Computed values

formula  symmetry  functional  result
aluminum nitride (AlN)  P6_3/mmc  DFT (LDA)  unit-cell volume 59.01 Å³; number of atoms in the cell 4; volume per atom 14.75 Å³
In2PbF4  I4/mmm  rev-vdW-DF2  unit-cell volume (14 atoms) 272.4 Å³
AgRu4Nb3  I4/mmm  DFT-PBEsol  unit-cell volume (16 atoms) 245.2 Å³; volume per atom 15.33 Å³
SnSi2O5  P2_1/c  DFT-r2SCAN  unit-cell volume 509.4 Å³; number of atoms in the cell 32
AuGdMg2  I4/mmm  DFT-HSE06  unit-cell volume (Z = 2) 168.2 Å³; volume per atom 21.02 Å³
CdHgBr4  P-4m2  PBE+D3  unit-cell volume 201.9 Å³; number of formula units Z 1; volume per atom 33.65 Å³
CaCoRuGe2  I-4m2  DFT-PBEsol  unit-cell volume (Z = 2) 167.7 Å³
tungstenite (tungsten disulphide)  P6_3/mmc  DFT (LDA)  unit-cell volume (6 atoms) 101.4 Å³
Pd2Ca2Si  Fdd2  DFT (LDA)  unit-cell volume 790.8 Å³; number of atoms in the cell 40
V7TaN8  Fmm2  DFT-PBEsol  unit-cell volume 555.8 Å³; number of formula units Z 4
TiZrZn2O6  C2/m  DFT-PBEsol  unit-cell volume 247.9 Å³; number of formula units Z 2
clathrate-I Cu3Ba4Ge20  -  BLYP  unit-cell volume 1356 Å³; number of atoms in the cell 54